Computed values

When B4Mg (Pnma, #62) is calculated with MACE-MPA-0 (a learned potential that was trained on PBE), at its own relaxed structure and not DFT's, the unit cell volume (Z = 4) is 177.4 Å³.
When CdHgSe2 (Pmn2_1, #31) is calculated with Stillinger-Weber (force field), the unit cell volume is 223.3 Å³ and the number of formula units Z is 2.
We ran PET-OMat-S (machine-learned potential) on AsRhS (P2_13, #198) and found that its cell volume V (12 atoms) is 198.5 Å³.
When FK3Te (Pm-3m, #221) is calculated with SCAN, the cell volume is 143.1 Å³ and the number of formula units Z is 1.
When cubic perovskite KNbO3 is calculated with SCAN, the conventional cell volume (Z = 1) is 63.15 Å³.
When Zr2SiGeO8 (Pmmm) is calculated with GGA-PBEsol, the unit-cell volume is 130.8 Å³ and the number of formula units Z is 1.
When LaO3Sc (P3m1, #156) is calculated with MACE-MPA-0 (machine-learned potential), the unit cell volume is 209.4 Å³, the number of atoms in the cell is 15 and the volume per atom is 13.96 Å³.
We ran r²SCAN on AlCuLaPt2 (I-4m2, #119) and found that its cell volume V is 190.7 Å³ and its number of atoms in the cell is 10.
When C8HfSi3W4 (P3m1, #156) is calculated with PET-MAD-S 1.6 (machine-learned potential), the unit cell volume is 194.9 Å³ and the number of formula units Z is 1.
When AuInO (P4/mmm, #123) is calculated with GGA-PBE, the unit cell volume (Z = 1) is 54.84 Å³ and the volume per atom is 18.28 Å³.
We ran PET-OMAD-S (machine-learned potential) on GeO8Ti3 (Cmmm, #65) and found that its volume of the unit cell is 242.6 Å³ and its number of formula units Z is 2.
When Al2Y (Fd-3m, #227) is calculated with B3LYP, the cell volume is 494.9 Å³ and the number of formula units Z is 8.